filled skutterudite Ru4TbP12, (100) surface plane by r2SCAN meta-GGA -> surface energy per unit area 1.35 J m-2
ScLiGeS4 (#63) by r²SCAN+rVV10 -> volume 20.5 A^3/atom
Lu(OH)2Cl (P21/m), holes by HSE06+SOC -> S at carrier concentration 1e+18 cm⁻³ and T = 300 K 587 μV K⁻¹, S at carrier concentration 1e+19 cm⁻³ and T = 300 K 390 μV K⁻¹, S at carrier concentration 1e+20 cm⁻³ and T = 300 K 204 μV K⁻¹, S at carrier concentration 1e+21 cm⁻³ and T = 300 K 74 μV K⁻¹
Ni7Sc (#225) by r2SCAN meta-GGA (remark: metallic, and in good metals electrons carry most of the heat) -> ratio of bulk modulus to shear modulus 2.27, longitudinal sound velocity vL 5.87 km/s, shear sound velocity 3.09 km/s, Debye sound velocity vD 3.46 km/s, T_Debye 457 K, κL,min 1.3 W m⁻¹ K⁻¹
VAgTeO6 (#163), electrons by r²SCAN+SOC (remark: The undoped crystal's own electrons and holes change the coefficient by 10 μV/K or more up to 10¹⁹ per cm³ at 300 K, up to 10²⁰ at 600 K and up to 10²⁰ at 900 K, and the second set's often at heavier doping and lower temperature too. Those values hang on the gap, and on giving electrons and holes the same relaxation time. r2SCAN usually makes a gap too narrow. HSE06 gives these bands a gap of 1.08 eV) -> S at carrier concentration 1e+18 cm⁻³ and T = 300 K -101 μV K⁻¹, S at carrier concentration 1e+19 cm⁻³ and T = 300 K -259 μV K⁻¹, S at carrier concentration 1e+20 cm⁻³ and T = 300 K -159 μV K⁻¹, S at carrier concentration 1e+21 cm⁻³ and T = 300 K -38 μV K⁻¹
CuMg3O4 (#65) by DFT (PBEsol) -> E_f -2.15 eV atom⁻¹
Ti2Se3 (#167) by HISS -> volume 20.9 A^3/atom
BiLaNa2S4 (#10), +1.5% uniaxial strain along [100] by DFT (PBEsol) (remark: without LO-TO splitting) -> highest-frequency Γ mode without LO–TO splitting 257 1/cm
TaMg2N3 (#12), oxygen substituting for nitrogen (O_N), site 8j at 0.25 0.17 0.27 by r²SCAN with HSE06 band edges (remark: further charges may be stable) -> (+/0) level relative to the valence band maximum 2.13 eV, (+/0) level's depth below the conduction band minimum 0.00 eV
C2/m niobium diarsenide (10-1)/I41md niobium phosphide (001), fit 2 by r²SCAN+rVV10 -> smallest cross-interface atomic separation 2.59 Å
YMoN3 (Cmcm) by PET-OMAD-S (machine-learned potential) -> lowest optical phonon frequency at Γ (imaginary shown as negative) 89.15 1/cm, mean κ_lat (T = 300 K) 13.86 W m⁻¹ K⁻¹, average lattice thermal conductivity of the isotopically pure crystal at 300 K 14.07 W m⁻¹ K⁻¹
Al4Ru5Ge (#123), (100) surface plane, 5 Ru termination above Al4Ge and, on the other side, Al4Ge termination above 5 Ru by r2SCAN meta-GGA -> average surface energy 2.77 J m-2, mean surface stress (fxx + fyy)/2 (tension positive) 0.9 N/m
AlCuCa2O5 (#46) by r2SCAN meta-GGA -> slope of ln(magnetic moment) vs. ln(volume) 0.02, bulk modulus B 141 GPa
ferruccite (NaBF4), at 1.5 GPa by r2SCAN meta-GGA -> lowest optical phonon frequency at Γ (imaginary shown as negative) 37.72 1/cm
CoCuSn4 (C2/c) by r2SCAN meta-GGA -> volume 21.4 A^3/atom
In2Al6N (#225) by DFT (PBEsol) (remark: doubtful) -> density of states within about 0.2 eV of the Fermi energy 0.289 states/eV per atom
GeSi2O2 (#1) by r2SCAN meta-GGA -> volume 16.7 A^3/atom
Ca2Ru2Si2C (C2/m) by r2SCAN meta-GGA -> absorptive part ε2 of the interband dielectric function averaged from 800 to 2500 nm 19
In3NAsSb (#8), (010) surface plane, 8.2 Å film by r²SCAN+SOC -> conduction band minimum below the vacuum level 4.18 eV
beryllium telluride (110)/titanium aluminide interface by r²SCAN with HSE06 band edges (remark: this method failed a lab check: a barrier's change between two contacts on one III–V crystal; this method failed a lab check: a barrier's change between two nitrides or other such compounds on Si or Ge) -> Schottky barrier Φn 0.97 eV, Schottky barrier Φp 1.44 eV
Pmmn copper monotelluride (001)/Pmn21 Cu2HgSiSe4(010) by r²SCAN+rVV10 -> smallest cross-interface atomic separation 3.76 Å, interfacial dipole shift -0.07 eV
CH2BN (#25) by HSE06 hybrid DFT -> calculated band gap Eg 5.95 eV
W3MoSe8 (P-6m2), holes by r²SCAN+SOC (remark: The undoped crystal's own electrons and holes change the coefficient by 10 μV/K or more up to 10¹⁸ per cm³ at 900 K, and the second set's often at heavier doping and lower temperature too. Those values hang on the gap, and on giving electrons and holes the same relaxation time. r2SCAN usually makes a gap too narrow. HSE06 gives these bands a gap of 1.30 eV) -> S at carrier concentration 1e+18 cm⁻³ and T = 600 K 608 μV K⁻¹, S at carrier concentration 1e+19 cm⁻³ and T = 600 K 411 μV K⁻¹, S at carrier concentration 1e+20 cm⁻³ and T = 600 K 226 μV K⁻¹, S at carrier concentration 1e+21 cm⁻³ and T = 600 K 70 μV K⁻¹
cubic Laves phase Co2Hf, (110) surface plane, half a layer of Co termination above HfCo by r2SCAN meta-GGA -> work function Φ 4.11 eV